Calculated properties

tetragonal Hg1 Ti1 in P4/nmm; AM05; unit cell volume: 73.95 Å³; number of formula units Z: 2
rhombohedral Cl1 N1 Pb2 in R-3m; PBE; unit cell volume (hexagonal axes): 278.1 Å³; number of atoms in the cell: 12
BaLaS2H in P4/nmm; r²SCAN; unit cell volume: 259.2 Å³; number of formula units Z: 2; volume per atom: 25.92 Å³
orthorhombic Ag2 Pd1 Pt5 in Amm2; PBEsol; unit cell volume: 245.4 Å³; number of atoms in the cell: 16
WC-type ZrS; PBEsol; unit cell volume (Z = 1): 34.55 Å³; volume per atom: 17.28 Å³
trigonal Hg2 Mg3 Pd4 in P-3m1; r2SCAN-L; unit cell volume (9 atoms): 155.5 Å³
CsCl-type TmAu in Pm-3m; RPBE; unit cell volume (2 atoms): 46.20 Å³
tetragonal Au1 Cr1 O4 Sr2 in P4/mmm; PBEsol (remark: not the ground state); unit cell volume (Z = 1): 113.7 Å³
SrZrO3 in R3m; PET-MAD-S 1.6+D3(BJ) (machine-learned potential); unit cell volume (hexagonal axes): 212.6 Å³; number of atoms in the cell: 15; volume per atom: 14.17 Å³
cubic Pt1 Yb1 in Pm-3m; PET-OMat-S (machine-learned potential); unit cell volume: 40.42 Å³; number of formula units Z: 1
CdI2-type SiS2; r2SCAN+D3(BJ); unit cell volume (Z = 1): 54.15 Å³; volume per atom: 18.05 Å³
orthorhombic Ir1 Nb1 O8 Ru2 in Imm2; r2SCAN+D3(BJ)-ATM; unit cell volume: 259.9 Å³; number of formula units Z: 2
tetragonal As3 La2 Pd1 Rh4 in P-4m2; r²SCAN; unit cell volume (10 atoms): 185.6 Å³; volume per atom: 18.56 Å³
cubic La1 Sc3 in Fm-3m; PBE; unit cell volume (16 atoms): 441.2 Å³
Zr2FeHg in P4/mmm; PBEsol; unit cell volume: 72.89 Å³; number of formula units Z: 1; volume per atom: 18.22 Å³
cubic Ca1 Hg2 Sr1 in Fm-3m; r²SCAN; unit cell volume: 464.5 Å³; number of formula units Z: 4
orthorhombic Al2 Ga1 N3 in Cmc2_1; r²SCAN; unit cell volume: 257.3 Å³; number of atoms in the cell: 24
tetragonal Pb1 S4 Sn2 Zn1 in P4mm; r²SCAN; unit cell volume: 189.7 Å³; number of atoms in the cell: 8
orthorhombic Si2 Sn1 in Imm2; PBEsol; unit cell volume: 292.5 Å³; number of atoms in the cell: 12; volume per atom: 24.37 Å³
monoclinic Co1 O8 Rb1 S2 in C2/m; PBE+U; unit cell volume (24 atoms): 380.9 Å³; volume per atom: 15.87 Å³
orthorhombic Ga1 Ge1 Zn2 in Pmma; r²SCAN (remark: doubtful: it relaxed to a cell whose proportions differ from the given one's by over 8%); unit cell volume: 134.9 Å³; number of formula units Z: 2
Zn2Cd3SSe4 in Imm2; r²SCAN; unit cell volume: 511.4 Å³; number of formula units Z: 2; volume per atom: 25.57 Å³
gamma-CuBr; r2SCAN+rVV10; unit cell volume: 177.3 Å³; number of formula units Z: 4
cubic Ba4 Se3 Te1 in Pm-3m; PBEsol; unit cell volume: 297.4 Å³; number of formula units Z: 1